Calculated properties

## Ca8Pd2Sn (C2/m, monoclinic)
r²SCAN results
reflectance (450 nm): 45 %
reflectance (550 nm): 53 %
reflectance (633 nm): 59 %
reflectance (650 nm): 59 %